C₈H₉NOSe (space group P1̄), at 1.5 GPa | rVV10 (remark: doubtful) | mean electron effective mass 3.57 m_e
Ca₂Ni₄Sb₃As (space group P4̄m2) | r²SCAN | plasma frequency 3.73 eV | rms Fermi velocity 4.43 ×10⁵ m/s | resistivity times mean free path 17.2 ×10⁻¹⁶ Ω m² | lowest plasma frequency 2.86 eV | highest plasma frequency 4.10 eV | resistivity times mean free path along best axis 14.5 ×10⁻¹⁶ Ω m²
KNdTe₂ (space group R3̄m), free holes | HSE | Seebeck coefficient at 300 K (doping 1e+18 per cm³) 494 μV/K | Seebeck coefficient at 300 K (doping 1e+19 per cm³) 299 μV/K | Seebeck coefficient at 300 K (doping 1e+20 per cm³) 128 μV/K | Seebeck coefficient at 300 K (doping 1e+21 per cm³) 29 μV/K
Rh₂PtInB (space group P4/mmm) | MACE-MPA-0 (machine-learned potential) | lowest optical phonon at the zone centre (negative if imaginary) 80.33 cm⁻¹
Sr₂Ir₂Sn (space group C2/c) | r²SCAN | interband ε2 (3 eV) 12 | interband ε2 (5 eV) 5.3
BeZnSn₂As₄ (space group I4̄) | r²SCAN | strongest Raman line 181 cm-1 | strongest Raman line percent of area 21 | strongest Raman line efficiency 12000 ×10⁻⁹ per cm per sr | total Raman efficiency 56000 ×10⁻⁹ per cm per sr | mean electronic permittivity 12.39
Pd5AuP (space group P4/mmm) | r²SCAN | mean Bader basin volume (Pd) 15.5 Å³ | mean Bader basin volume (Au) 17.8 Å³ | mean Bader basin volume (P) 12.0 Å³
Zn₃In₂N₄ (space group R3m) | r²SCAN | formation energy -0.03 eV/atom
Ca₃Mg₁₂Rh₄ (space group P6₃/mmc) | r²SCAN | formation energy -0.32 eV/atom
CdZn₄Se₅ (space group R3m), Li_Zn center, site 3a at 0 0 0.4, in the growth that favours it most | r²SCAN with HSE06 band edges | formation energy with Fermi level in mid gap -0.12 eV
Cr₂B₃ (space group Cmcm) | PBEsol+DMFT | largest lasting moment of a d shell in the paramagnet 0.342 μB | largest instantaneous moment of a d shell 1.911 μB | mass enhancement of the quasiparticles 1.305
Y₂Fe₇ (space group R3̄m) | r²SCAN | magnetisation 1.32 T | spin polarisation at Fermi level -47 %
K₂BaSbH (space group P4/mmm) | r²SCAN+rVV10 | energy above hull 12 meV/atom | cohesive energy 2.57 eV/atom | density 3.67 g/cm³ | formation energy with spin-orbit coupling -0.729 eV/atom
Ca₃PtSn₅ (space group P6̄2m) | r²SCAN | calculated band gap with spin-orbit coupling 0.00 eV
CuCdPtO₄ (space group Imma) | r²SCAN+U | field gradient Vzz (Cu) -14.5 ×10²¹ V/m² | field gradient's asymmetry (Cu) 0.17 | quadrupole coupling size (Cu) 77.2 MHz | highest NQR line (Cu) 38.8 MHz | field gradient Vzz (Cd) 2.97 ×10²¹ V/m² | field gradient's asymmetry (Cd) 1
MnCr₂SnO₆ (space group R3) | r²SCAN+U | magnetisation 0.11 T
Tl₂Zn₂CrSe₄ (space group C2/m) | r²SCAN+rVV10 | volume 24.3 Å³/atom
CaPtZn₂ (space group Pnma) | r²SCAN | states at the Fermi level per eV per atom of its element (Ca 3d) 0.44 | states at the Fermi level per eV per atom of its element (Pt 5d) 0.17 | states at the Fermi level per eV per atom of its element (Zn 3d) 0.009
TlAgIrBr₆ (space group P312) | HSE | calculated band gap 0.00 eV
Ca₃AlAs₃ (space group Pnma) | r²SCAN with spin–orbit coupling (remark: The undoped crystal's own electrons and holes change the coefficient by 10 μV/K or more up to 10¹⁸ per cm³ at 900 K, and the second set's often at heavier doping and lower temperature too. Those values hang on the gap, and on giving electrons and holes the same relaxation time. r2SCAN usually makes a gap too narrow. HSE06 gives these bands a gap of 1.26 eV) | undoped Seebeck coefficient with scattering by density of states (600 K) -612 μV/K | undoped Seebeck coefficient with scattering by density of states (900 K) -518 μV/K
La2ScInO6 (space group P21/c) | HSE | calculated least direct gap 6.01 eV | calculated band gap with spin-orbit coupling 5.94 eV
Na2Nb2(P2O7)3 (space group P63/m) | r²SCAN | field gradient Vzz (Nb) 2.43 ×10²¹ V/m² | field gradient's asymmetry (Nb) 0.00 | quadrupole coupling size (Nb) 18.8 MHz | highest NQR line (Nb) 3.14 MHz | field gradient Vzz (P) -5.75 ×10²¹ V/m² | field gradient's asymmetry (P) 0.56
W4Rh5Zn (space group P4/mmm) | r²SCAN | absorption of a small sphere in water (400 to 700 nm) 9.3 μm²/μm³ | absorption of a small sphere in water (700 to 1350 nm) 4.0 μm²/μm³
RbSrZnF₆ (space group Imma) | HSE | sizes of the largest moments within atomic spheres (Zn) 0.30 μB | sizes of the largest moments within atomic spheres (F) 0.17 μB